First-principles data

monoclinic ordered RuAs₁.₅P₀.₅ [#6]; r2SCAN meta-GGA; CBM effective mass 0.76 m_e
TiCoC2 [P4/nmm]; r2SCAN meta-GGA; reflectivity at 589 nm 54.45 %; refractive index at 589 nm 4.211; k (589 nm) 3.134; refractive index at 193 nm 1.821; k (193 nm) 2.157